Calculated properties

- TiZn3/6H-SiC(0001) Schottky contact: r²SCAN with HSE06 band edges (remark: this method failed its lab check) ΦBn 0.79 eV, ΦBp 2.12 eV
- C7H5P in Pc, on the lattice of C7H5As: optB88-vdW effective mass of electrons 2.66 m_e
- RhAs/Si(111) Schottky contact: r2SCAN interfacial energy γ 0.12 J m⁻²
- BaAuAs in No. 194: r²SCAN+rVV10 (remark: without LO-TO splitting) highest optical phonon frequency at Γ 144 cm⁻¹